Simulation summary

We ran r²SCAN on a substitutional nickel impurity at the platinum site (Ni_{Pt}) (next to 8 Pt and 4 Sc) in monoclinic Sc-Pt-Pd compound ScPt5Pd2 (#12) (1 out of 20) and found that its density of states within about 0.4 eV of the Fermi level is 0.828 states/eV per atom, its spin polarisation near the Fermi level is -7.38 %, its net spin moment of the cell is 2.84 μB and its largest spin moment on one atom is 0.974 μB.